Computed values

| formula | space group | method | volume-normalized absorption cross section of a small nanosphere in water (400–700 nm) [μm²/μm³] | volume-normalized absorption cross section of a small nanosphere in water (700–1350 nm) [μm²/μm³] |
|---|---|---|---|---|
| PtAg5 | Cm | DFT-r2SCAN | 26 | 4.4 |
| Mg3Ga2Al2 | Immm | DFT-r2SCAN | 7.0 | 2.0 |